Computed values

According to r²SCAN+rVV10, monoclinic In$_{2}$ThCl$_{6}$ (P2$_{1}$/c) has a density of states effective mass for electrons of 10 m₀, an effective DOS N$_{c}$ (T = 300 K) of 8.4e+20 cm⁻³, an energy separation to the next conduction band of 0.00 eV, a m$_{h}$* of 2.7 m₀, a hole DOS mass m$_{dh}$ of 4.9 m₀ and a valence band effective density of states N$_{v}$ at 300 K of 2.7e+20 cm⁻³.
According to r²SCAN+U, K2Li3FeO4 (P21/c) has a root mean square displacement (RMSD) of Fe along the crystallographic a axis at 298 K of 0.074 angstrom, a root-mean-square displacement of iron atoms along b at 298 K of 0.080 angstrom, a u$_{rms}$,∥c(Fe, 298 K) of 0.075 angstrom, a root mean square displacement (RMSD) of O along the crystallographic a axis at 298 K of 0.096 angstrom, a root-mean-square displacement of oxygen atoms along b at 298 K of 0.098 angstrom and a u$_{rms}$,∥c(O, 298 K) of 0.095 angstrom.